DFT results

PtPdS2 in Pmna, orthorhombic, at 600 K / DFT (r2SCAN) / median phonon mean free path for heat conduction 65 nm / median heat-carrier speed 2.4 km s⁻¹ / median phonon lifetime (heat-carrying modes) 24 ps
Ni5Ge3 in C2/c, (131) surface, ending in Ni10Ge6 over Ge / DFT (r2SCAN) / specific surface energy 1.47 J/m2
Mg4Pd2Ga3 in C2/m / DFT (r2SCAN) / orbital-resolved DOS at EF for Pd 4d (eV⁻¹ per Pd atom) 0.14 / orbital-resolved DOS at EF for Ga 4s (eV⁻¹ per Ga atom) 0.049 / orbital-resolved DOS at EF for Ga 4p (eV⁻¹ per Ga atom) 0.44
CoIrPt4 in Cmmm / PBEsol+DMFT / largest paramagnetic-state d-shell local moment at long times 1.388 μB / largest instantaneous d-shell moment m_inst 1.831 μB / ratio of the quasiparticle effective mass to the band mass 1.984
MnCa2SbO6 in C2/m, monoclinic, +3.6% shear strain between [001] and [010] / DFT (LDA) (remark: not the ground state) / magnetic moment per atom 0.40 Bohr magnetons per atom
Cr2Ba3S6 in R-3c, rhombohedral / AM05 (remark: not the ground state) / maximum atom-resolved spin moment 3.129 μB
NpCs2F8 in I4/mmm, tetragonal / DFT (r2SCAN) / energy above the convex hull 0.0 meV per atom / E_coh 4.37 eV/atom / theoretical density 3.90 g/cm³ / E_form (SOC) -3.236 eV/atom
Zr7Pt3 in P63mc / DFT (r2SCAN) / imaginary dielectric function ε2 (interband only) at 0.5 eV 98 / imaginary dielectric function ε2 (interband only) at 0.75 eV 71 / imaginary dielectric function ε2 (interband only) at 1 eV 47 / imaginary dielectric function ε2 (interband only) at 1.25 eV 36 / imaginary dielectric function ε2 (interband only) at 1.5 eV 28 / imaginary dielectric function ε2 (interband only) at 2 eV 21
Fe3Si2 in R-3m / r²SCAN+DMFT at 600 K with a fixed double counting / minimum of the magnetic-ion character at the VBM and at the CBM (DMFT, 0 if gapless or if the gap is set by a wide band) 0.00 %
HP-RbB3O5 / DFT (r2SCAN) / 4p orbital population per Rb atom (occupied states) 6.0 / rubidium 4p band centre (filled states only, valence band top at zero) -8.75 eV / 2p orbital population per B atom (occupied states) 1.1 / boron 2p band centre (filled states only, valence band top at zero) -5.35 eV / 2p orbital population per O atom (occupied states) 4.9 / oxygen 2p band centre (filled states only, valence band top at zero) -3.22 eV
GaCuCl4 in I-4, tetragonal, +1% biaxial strain in the (001) plane / DFT-PBEsol / static relative permittivity 5.0
Hf2Ge2TiO10 in R3m, rhombohedral / DFT (r2SCAN) / harmonic mean of the directional hole effective masses 0.914 m₀
AgSc3 in Immm, orthorhombic / DFT (r2SCAN) / electric field gradient (EFG) Vzz at silver nuclei -5.41 ×10²¹ V/m² / asymmetry parameter of the electric field gradient at Ag 0.69
Cd2HgTl3F9 in P-3m1, trigonal / DFT (r2SCAN) / mean atoms-in-molecules (AIM) basin volume for Tl 29.2 Å³ / mean atoms-in-molecules (AIM) basin volume for Hg 16.9 Å³ / mean atoms-in-molecules (AIM) basin volume for Cd 13.5 Å³ / mean atoms-in-molecules (AIM) basin volume for F 14.7 Å³
Ca3BPO3 in P63/mmc, hexagonal / DFT (r2SCAN) / theoretical density 2.659 g/cm³ / mean nearest-neighbor separation 1.954 angstrom / cell length a 5.052 angstrom / lattice parameter c 11.87 angstrom / P-site bond length averaged over the 8 nearest neighbours 3.113 angstrom
Zn2AuPt in P4/mmm, tetragonal / DFT (r2SCAN) / bulk elastic modulus 159 GPa
Ga2InZnSr in C2, monoclinic / OFR2 / density of electronic states g(E) within roughly 0.4 eV on either side of the Fermi level 0.298 states/eV per atom
Bi10Ba8O27 in R-3, rhombohedral / DFT (r2SCAN) / 2p orbital population per O atom (occupied states) 5.1 / oxygen 2p band centre (filled states only, Fermi level at zero) -3.28 eV
PdAgF4 in C2/m, monoclinic / r²SCAN and HSE06 / ε_inf 4.33 / ε_ion 2.24 / index of refraction 2.08 / n_max − n_min 0.459 / below-bandgap Fresnel reflectance 0.123 / electronic polarizability 11.1 Å³ per formula unit
B2 BaSe / r²SCAN+rVV10 shifted to the HSE06 gap / α_direct at λ = 589 nm 0.00 per μm / ideal solar cell efficiency for a 0.5 μm thick absorber with direct absorption only 15.5 %
ZrZn11Al in C2/m / DFT (r2SCAN) (remark: metallic, and in good metals electrons carry most of the heat) / Pugh ratio (K/G) 1.66 / longitudinal elastic wave velocity (vl) 5.11 km s⁻¹ / sound velocity vT (shear mode) 2.96 km s⁻¹ / average sound velocity 3.28 km s⁻¹ / θD 398 K / κL,min 1.0 W/(m K)
Rh4NbHf5 in P4/mmm, tetragonal / DFT (r2SCAN) / G-modulus 39.3 GPa / Young modulus 110 GPa / Poisson's ratio (μ) 0.40 / theoretical density 13.1 g/cm³ / modulus of hydrostatic compression 175 GPa / universal elastic anisotropy (AU) 4.9
I4/mmm Ba2PbO4(001) on Pm-3m BaSnO3(100), fit 4 / r²SCAN+rVV10 / interfacial work of separation 1.16 J/m2 / d_min (film–substrate) 2.00 angstrom / interfacial dipole -2.00 eV
AlCeK2Si4O12 in C2/c, monoclinic / r²SCAN+U / computed band gap 2.03 eV
ordered Ba0.75Sr0.25ClF in P4mm, tetragonal / DFT (r2SCAN) / energy above the convex hull 9 meV per atom / E_coh 5.00 eV/atom / theoretical density 4.41 g/cm³
CrN4H12ICl2 in C2/m, monoclinic / r²SCAN+U+rVV10 / 3d orbital population per Cr atom (occupied states) 4.2 / chromium 3d band centre (filled states only, valence band top at zero) -1.96 eV / 2p orbital population per N atom (occupied states) 4.3 / nitrogen 2p band centre (filled states only, valence band top at zero) -5.75 eV / 1s orbital population per H atom (occupied states) 0.5 / hydrogen 1s band centre (filled states only, valence band top at zero) -6.87 eV
(Al2O3)0.419(SiO2)0.529(Y2O3)0.051 glass / r²SCAN+rVV10 (remark: a learned potential made the glass) / mass per unit volume 2.96 g/cm³
Fd-3m Ge(110) on P-4m2 InGaP2(100) [zincblende (110)] / r²SCAN+rVV10 with dielectric-dependent hybrid r²SCAN band edges (remark: not checked against measurements) / valence band offset (Ge relative to InGaP2) 0.96 eV / conduction band offset (Ge relative to InGaP2) -0.32 eV
(SnO2)0.857(Al2O3)0.097(In2O3)0.046 glass / r²SCAN+rVV10 (remark: a learned potential made the glass) / Cahill-Pohl minimum thermal conductivity at 300 K 1.0 W/(m K) / high-temperature limit of the Cahill-Pohl minimum thermal conductivity 1.2 W/(m K) / longitudinal acoustic (LA) sound velocity vLA 5.49 km s⁻¹ / transverse elastic wave velocity 2.87 km s⁻¹
MgTiNiZn in F-43m / DFT (r2SCAN) / real part of the relative permittivity at 633 nm 2.2 / imaginary part of the dielectric function at 633 nm 18
Fe8Ti3Sc in R3m, rhombohedral / DFT (r2SCAN) / mean atoms-in-molecules (AIM) basin volume for Sc 10.5 Å³ / mean atoms-in-molecules (AIM) basin volume for Ti 11.3 Å³ / mean atoms-in-molecules (AIM) basin volume for Fe 14.9 Å³
amorphous TeO2, interstitial Cu, mean over sites / DFT (r2SCAN) (remark: the same calculation in HSE06 failed its lab check; a learned potential made the glass) / transition level ε(3+/2+) measured from the VBM 0.49 eV / transition level ε(2+/+) measured from the VBM 1.08 eV / transition level ε(+/0) measured from the VBM 2.29 eV / transition level ε(0/-) measured from the VBM 1.56 eV / transition level ε(3+/+) measured from the VBM 0.78 eV / transition level ε(+/-) measured from the VBM 1.92 eV